Calculated properties

compound & symmetry & case & functional & remark & result \\
\hline
Mo$_2$N–ZnO(0001) interface & - & - & r2SCAN with HSE06 band edges & this method failed its lab check & Schottky barrier to the conduction band 0.13 eV; Schottky barrier to the valence band 2.37 eV \\
Co$_6$GaAl$_5$ & Cmmm & - & DFT (r2SCAN) & without LO-TO splitting & highest phonon wavenumber at q = 0 (without LO–TO splitting) 423 cm-1 \\
MgCl$_2$·H$_2$O & Pnma & (102) facet, terminated by half a plane of Cl, with Cl beneath, from the bulk band edges & hybrid DFT (HSE06) & - & CBM depth below vacuum 1.86 eV \\
Tl2Sn2S5 & C2/c & - & r2SCAN+rVV10 and r2SCAN & - & dimensionless Fröhlich coupling strength for electrons 2.02; polaron binding energy E$_{pol}$ (electron) 47 meV; electron effective mass including polaronic renormalisation 1.2 m₀; average LO phonon energy 23 meV \\
tetragonal CaO$_2$(001)/orthorhombic TlF(100) interface & - & - & r2SCAN+rVV10 with HSE06 band edges & - & valence band lineup (film measured from the substrate) -0.52 eV; conduction band lineup (film measured from the substrate) 1.09 eV \\
Sc5SbSe4 & Immm & - & hybrid DFT (HSE06) & - & calculated band gap E$_g$ 0.00 eV \\
Ca$_2$Al(OH)$_6$Br·2H$_2$O & P-1 & - & r2SCAN+rVV10 shifted to the HSE06 gap & - & direct absorption edge (α = 1 μm⁻¹) 6.12 eV; calculated absorption onset energy minus bandgap 0.14 eV; direct absorption edge (α = 10 μm⁻¹) 6.84 eV; α$_{dir}$(589 nm) 0.00 per μm; photovoltaic efficiency limit of a 0.5 μm film from direct optical transitions 0.0 % \\
In$_3$GaPSb$_3$ & Amm2 & - & MACE-MPA-0 (machine-learned potential) & - & Debye temperature from elastic constants 200.0 K \\
TiZn$_2$Ga & P4/mmm & - & DFT (r2SCAN) & - & bulk modulus 118 GPa \\
PdNi$_2$InSb & P3m1 & - & DFT (PBEsol) & without LO-TO splitting & highest phonon wavenumber at q = 0 (without LO–TO splitting) 275 cm-1 \\
Sc$_3$In$_3$GaN$_7$ & R3m & - & PET-OMAD-S (machine-learned potential) & without LO-TO splitting & highest phonon wavenumber at q = 0 (without LO–TO splitting) 621 cm-1 \\
HfZrSe2Te2 & P2/m & - & HSE06+D3(BJ) & - & calculated band gap E$_g$ 0.00 eV \\
MgNiCo5O12 & P1 & - & r2SCAN+U+rVV10 & - & number of electrons in occupied 3d states per Ni atom 8.0; mean energy of the filled nickel 3d states measured from the valence band edge -3.70 eV; number of electrons in occupied 3d states per Co atom 7.0; mean energy of the filled cobalt 3d states measured from the valence band edge -2.90 eV; number of electrons in occupied 2p states per O atom 4.9; mean energy of the filled oxygen 2p states measured from the valence band edge -3.22 eV \\
AlInWO6 & P312 & +2% biaxial strain in the (10-10) plane, other dimensions held & DFT (r2SCAN) & - & strain energy 13.88 meV per atom; average of the two in-plane principal stresses (tension taken as positive) 10.13 GPa \\
Y3Zn2Ga4 & C2/m & - & DFT (r2SCAN) & - & elastic stiffness constant C$_{11}$ 155 GPa; elastic stiffness constant C$_{12}$ 47.0 GPa; elastic stiffness constant C$_{13}$ 27.0 GPa; elastic stiffness constant C$_{22}$ 182 GPa; elastic stiffness constant C$_{23}$ 47.3 GPa; elastic stiffness constant C$_{33}$ 164 GPa \\
CdHgZnTe$_3$ & P3m1 & - & DFT (PBEsol) & - & bulk modulus 44 GPa \\